Computed values

DFT-HSE06 predicts that O$_9$Sn$_2$Sr$_3$V (C2/m) has a computed smallest direct band-gap energy E$_g$,dir of 3.05 eV and a computed band gap with SOC of 3.00 eV.

r2SCAN+rVV10 gives Fr2CuAsBr6 (Fm-3m) a computed smallest direct band-gap energy E$_g$,dir of 1.38 eV, a computed band gap with SOC of 0.32 eV and a computed lowest direct bandgap including spin-orbit interaction of 1.32 eV.

DFT-r2SCAN predicts that glassy 68.4HfO$_2$–23Lu$_2$O$_3$–8.6Al$_2$O$_3$ (mol%) (remark: a learned potential made the glass) has a static dielectric constant ε$_0$ of 15.278.

DFT-r2SCAN gives TiAl (Cmcm) a plasma frequency of 4.14 eV, a root-mean-square Fermi velocity of 3.86 ×10⁵ m/s, a ρλ of 11.7 ×10⁻¹⁶ Ω m², a minimum plasma energy ħω_p of 3.04 eV, a largest principal plasma frequency of 5.47 eV and a ρ$_{0λ}$ along the best axis of 7.01 ×10⁻¹⁶ Ω m².

DFT-r2SCAN predicts that dilute-limit Pt incorporation in ordered Hf$_{0.25}$Ti$_{0.75}$N (Pm$\bar{3}$m) (remark: it replaces N) has an enthalpy of solution at saturation of 3.38 eV and a solute-induced volume change of 15.0 Å³ per solute atom.

HSE06 with spin–orbit coupling predicts that n-type conduction in AgBaInSe$_3$ (P2$_1$/m) has a thermopower S with 1e+18 carriers/cm³ at room temperature of -276 μV/K, a thermopower S with 1e+19 carriers/cm³ at room temperature of -111 μV/K and a thermopower S with 1e+20 carriers/cm³ at room temperature of -42 μV/K.

DFT-r2SCAN predicts that Ga$_4$RhSc$_5$ (P4/mmm) has a per-atom electron population of the occupied Ga(4p) states of 2.4 and a centre of gravity of the occupied Ga 4p states with respect to the Fermi energy of -2.69 eV.

DFT-r2SCAN predicts that CuGa$_3$Sc$_4$ (Pmm2) has a nearest-neighbour bond length d(Cu–Ga) of 2.57 angstrom, a Ga–Ga nearest-neighbor distance of 2.61 angstrom, a nearest-neighbour bond length d(Sc–Ga) of 2.81 angstrom and a nearest-neighbour bond length d(Sc–Cu) of 2.82 angstrom.

DFT-r2SCAN predicts that CaO3 (Aea2) has an electron effective mass along b of 0.94 mₑ, an electron effective mass along a of 2.0 mₑ and a m$_e$* along c of 2.4 mₑ.

DFT-r2SCAN gives Mo$_3$V$_2$W$_4$ (P$\bar{3}$m1) a per-atom electron population of the occupied V(3d) states of 3.9, a centre of gravity of the occupied V 3d states with respect to the Fermi energy of -1.84 eV, a per-atom electron population of the occupied W(5d) states of 4.9, a centre of gravity of the occupied W 5d states with respect to the Fermi energy of -2.66 eV, a per-atom electron population of the occupied Mo(4d) states of 5.2 and a centre of gravity of the occupied Mo 4d states with respect to the Fermi energy of -2.86 eV.

DFT-r2SCAN gives CrMg$_3$Rh$_4$ (P4/mmm) an electronic DOS at the Fermi energy of 0.48 per eV per atom.

r2SCAN+rVV10 predicts that Ag$_2$SiTe$_3$ (Cmc2$_1$) has a m$_e$* of 0.34 mₑ.

DFT-r2SCAN gives BiMgO$_6$Pt (P4$_2$nm) an average volume per atom of 11.8 Å^3/atom.

DFT-r2SCAN gives Mn$_2$Pd$_8$Zn (C2/m) a plasma frequency of 3.44 eV, a root-mean-square Fermi velocity of 3.56 ×10⁵ m/s, a ρλ of 18.6 ×10⁻¹⁶ Ω m², a minimum plasma energy ħω_p of 3.13 eV, a largest principal plasma frequency of 3.88 eV and a ρ$_{0λ}$ along the best axis of 15.4 ×10⁻¹⁶ Ω m².

DFT-r2SCAN predicts that CaMnOS (Cmc2$_1$) (calculated at 300 K) has an a-axis κ$_{ph}$ within one 100 nm crystallite of 4.7 W/(m·K), an intragranular κ$_{lat}$ along the b axis (grain size 100 nm) of 2.7 W/(m·K) and a κ$_L$ along c in a single 100 nm grain of 2.6 W/(m·K).

r2SCAN+rVV10 gives NaSnN (P63mc) a 1D u$_{rms}$(Na) at 0 K of 0.065 angstrom, a 1D u$_{rms}$(Sn) at 0 K of 0.035 angstrom and a 1D u$_{rms}$(N) at 0 K of 0.057 angstrom.

DFT-r2SCAN gives CuRhZr$_4$ (P4/mmm) an average volume per atom of 19.4 Å^3/atom.

HSE06 with spin–orbit coupling gives Si/Si0.78125Ge0.21875 on Si(110) a conduction band step from Si to Si$_{0.78125}$Ge$_{0.21875}$ of 0.056 eV, a valence band step from Si$_{0.78125}$Ge$_{0.21875}$ to Si of -0.240 eV, a computed band gap E$_g$ of Si of 1.123 eV and a computed band gap E$_g$ of Si$_{0.78125}$Ge$_{0.21875}$ of 0.938 eV.

DFT-r2SCAN gives CaLa$_2$Ni$_8$Pt (R$\bar{3}$m) a total spin magnetic moment with spin-orbit coupling of 2.11 μB per formula unit.

DFT-HSE06 predicts that the (100) BaCuS$_3$Sc surface (Cmcm) (outermost layer BaCuS3Sc, subsurface BaCuS3Sc, from the bulk band edges) has a surface electron affinity (EA) of 2.75 eV.

SOGGA11 predicts that the Li$_\text{Ga}$ defect in MAX-phase CGaTa$_2$ (1 out of 8) (remark: doubtful: it includes the strain energy of another functional's geometry) has a substitution energy of 0.53 eV.

r2SCAN+rVV10 gives In$_3$Se$_6$Sn (P2$_1$/m) an electronic DOS at the Fermi energy of 0.12 per eV per atom.

DD-RSH-CAM predicts that the Se$_\text{O}$ defect (next to 2 Ba and 4 Sr) in ordered Ba$_{0.2}$Sr$_{0.8}$O (C2/m) (Se doping level: 6.67%) has a computed largest E$_g$ near the Fermi energy of 5.190 eV and a computed HOMO-LUMO energy gap ΔE$_{HL}$ of 5.190 eV.

r2SCAN+rVV10 gives PtSi(100)/CuSbS$_2$(001) a minimum interfacial distance of 2.19 angstrom and a dipole potential step across the interface of 0.951 eV.